| compound | symmetry | method | result |
|---|---|---|---|
| AgNbO3 | P4/mbm | MACE-MPA-0 (machine-learned potential) | unit cell volume (Z = 2) 127.3 Å³ |
| BaCaTiRuO6 | Pmmm | PBE | volume of the conventional unit cell 125.2 Å³; number of atoms in the cell 10; volume per atom 12.52 Å³ |
| Ga2AlNAs2 | I-4m2 | LDA | unit-cell volume 218.1 Å³; number of atoms in the cell 12 |
| RbCuSe | P-6m2 | HSE06 | unit cell volume 79.75 Å³; number of formula units Z 1 |
| Li2PbGeTeS2Se | Cm | r²SCAN | unit cell volume 380.8 Å³; number of atoms in the cell 16 |
| ordered In0.5Al1.5O3 | R-3 | r²SCAN | unit cell volume (hexagonal axes) 301.4 Å³; number of atoms in the cell 30 |
| Na2Sr(AsO4)F | I4/mcm | r²SCAN | unit cell volume 467.6 Å³; number of atoms in the cell 36; volume per atom 12.99 Å³ |
| C15 Laves phase BaPd2 | Fd-3m | r²SCAN | unit-cell volume (24 atoms) 515.3 Å³ |
| zinc aluminate spinel | Fd-3m | HSEsol | volume of the conventional unit cell (56 atoms) 516.9 Å³ |
| MgCd3S2Se2 | Cm | HSE06 | unit cell volume 424.3 Å³; number of formula units Z 2 |
| CoCuSn | P63/mmc | PBE | conventional cell volume 87.11 Å³; number of atoms in the cell 6 |
| Ca3Zn2O5 | R-3m | MACE-MPA-0 (machine-learned potential) | unit cell volume (hexagonal axes, 30 atoms) 372.6 Å³ |
| Pr2Te4O11 | C2/c | B3LYP | volume of the conventional unit cell (68 atoms) 1141 Å³; volume per atom 16.78 Å³ |
| NbTaSe2Te2 | P-6m2 | rev-vdW-DF2 | unit-cell volume 145.8 Å³; number of formula units Z 1; volume per atom 24.29 Å³ |
| CsRbKSb | F-43m | HSE06 | volume of the conventional unit cell 689.6 Å³; number of atoms in the cell 16 |
| Y2MgCo5Ni4 | Cm | r²SCAN | unit-cell volume 332.9 Å³; number of formula units Z 2 |